DFT results

At the r²SCAN level, Ti₅O (C2/c) shows a superconducting gap variation across the Fermi surface (r2SCAN, SOC-corrected where applicable) of 91 %, a London penetration depth λ_L in the clean limit of 119 nm, a clean-limit coherence length (r2SCAN, with any SOC correction) of 229 nm, a product λ⟨ω²⟩ of EPC constant and mean square phonon frequency in r2SCAN, with any SOC correction of 263 meV² and a logarithmic moment ω_log of the Eliashberg spectral function at the r2SCAN level, after any spin-orbit correction of 18.1 meV.